Calculated properties

## rhombohedral TmFe₂O₄ (R3̄m)
r2SCAN results
total moment (4f moments not included): 0.00 μB per formula unit

## Ho-123 (Ba₂HoCu₃O₇)
r2SCAN results
total moment (4f moments not included): 0.00 μB per formula unit

## tetragonal Ba₂NdCu₂NbO₈ (P4/mmm)
r2SCAN results
total moment (4f moments not included): 0.00 μB per formula unit

## Cs$_2$TmNpSe$_4$ (P2/m, monoclinic)
r2SCAN+rVV10 results
total moment (4f moments not included): 4 μB per formula unit
magnetic polarization J with 4f moments omitted: 0.18 T

## orthorhombic DyFe₆Ge₆ (Cmcm)
r2SCAN results
total moment (4f moments not included): 0.00 μB per formula unit

## Na$_3$SmMn$_3$O$_3$(AsO$_4$)$_3$ (P6$_3$/m, hexagonal)
r2SCAN+U results
total moment (4f moments not included): 12.00 μB per formula unit
magnetic polarization J with 4f moments omitted: 0.44 T